Sn4GeSe6 [Cc] by r2SCAN+rVV10 => EFG Vzz (Ge) -3.66 ×10²¹ V/m², EFG asymmetry parameter η at the Ge site 0.49, size of the Ge NMR quadrupolar coupling CQ 17.4 MHz, highest ν_NQR(Ge) 2.84 MHz
Pd4SrAs3 [P4/mmm] by r²SCAN => EFG Vzz (Sr) -0.95 ×10²¹ V/m², EFG asymmetry parameter η at the Sr site 0.00, size of the Sr NMR quadrupolar coupling CQ 7.01 MHz, highest ν_NQR(Sr) 1.17 MHz
Al4Pd2Y3 [C2/m] by r²SCAN => EFG Vzz (Pd) 14.7 ×10²¹ V/m², EFG asymmetry parameter η at the Pd site 0.09, size of the Pd NMR quadrupolar coupling CQ 234 MHz, highest ν_NQR(Pd) 70.2 MHz
ZnK2PH [P2_1/m] by r²SCAN => EFG Vzz (Zn) 15.8 ×10²¹ V/m², EFG asymmetry parameter η at the Zn site 0.37, size of the Zn NMR quadrupolar coupling CQ 46.6 MHz, highest ν_NQR(Zn) 13.6 MHz, EFG Vzz (P) 2.27 ×10²¹ V/m², EFG asymmetry parameter η at the P site 0.54
GaAuTi6 [Pm-3] by r²SCAN => EFG Vzz (Ti) 3.54 ×10²¹ V/m², EFG asymmetry parameter η at the Ti site 0.79, size of the Ti NMR quadrupolar coupling CQ 21.2 MHz, highest ν_NQR(Ti) 4.23 MHz, EFG Vzz (Ga) -0.05 ×10²¹ V/m², EFG asymmetry parameter η at the Ga site 0.07
ZrIBr2 [Ama2] by r2SCAN+rVV10 => EFG Vzz (Zr) -12.0 ×10²¹ V/m², EFG asymmetry parameter η at the Zr site 0.07, size of the Zr NMR quadrupolar coupling CQ 50.9 MHz, highest ν_NQR(Zr) 15.3 MHz, EFG Vzz (I) -16.0 ×10²¹ V/m², EFG asymmetry parameter η at the I site 0.96
Sr3Ba2Si7 [P-62m] by r²SCAN => EFG Vzz (Ba) -4.67 ×10²¹ V/m², EFG asymmetry parameter η at the Ba site 0.00, size of the Ba NMR quadrupolar coupling CQ 26.7 MHz, highest ν_NQR(Ba) 13.3 MHz, EFG Vzz (Sr) 1.04 ×10²¹ V/m², EFG asymmetry parameter η at the Sr site 0.83
OsSrK2O6 [I4/m] by r²SCAN => EFG Vzz (K) -0.75 ×10²¹ V/m², EFG asymmetry parameter η at the K site 0.00, size of the K NMR quadrupolar coupling CQ 1.10 MHz, highest ν_NQR(K) 0.549 MHz, EFG Vzz (Sr) 0.117 ×10²¹ V/m², EFG asymmetry parameter η at the Sr site 0.00